Simulation summary

Calculations on R-3m Bi(01-12) on Pm-3m Rb3AuO(110) with r2SCAN+rVV10 yield a shortest distance across of 3.50 Å and an interface dipole of 2.38 eV.
With r2SCAN+rVV10, we obtain for RbMnF3 (100) on Si (100) a shortest distance across of 1.62 Å and an interface dipole of -1.80 eV.